Ga4PN3 in P-43m by GFN1-xTB (tight binding) → unit cell volume (Z = 1) 121.8 Å³, volume per atom 15.23 Å³
Si4As2S11 in C2 by r2SCAN → unit cell volume 1397 Å³, number of formula units Z 2
TaWSe3Te in P3m1 by r2SCAN+rVV10 → unit cell volume (6 atoms) 136.0 Å³
Li2Tl2SiS6 in Cc by HSE06 → unit cell volume (44 atoms) 1012 Å³
Fe4Zn5 in I4/mmm by r2SCAN → unit cell volume (18 atoms) 231.1 Å³
LiCuVO4 in Imma by PBE0 → unit cell volume (Z = 4) 287.0 Å³
NbWCN in Pmma by r2SCAN → unit cell volume (Z = 2) 84.19 Å³
NaGaTe2 in I4/mcm by r2SCAN → unit cell volume (Z = 4) 466.2 Å³
BiAlO3 in Pcca by HSE06 → unit cell volume (20 atoms) 267.4 Å³
NiTiTe2 in Pmna by r2SCAN+rVV10 → unit cell volume (Z = 4) 363.2 Å³
Y7C3OI6 in Pmma by r2SCAN+rVV10 → unit cell volume (34 atoms) 935.7 Å³
Lu8YAl7O24 in P-1 by PBE0 → unit cell volume (Z = 1) 417.2 Å³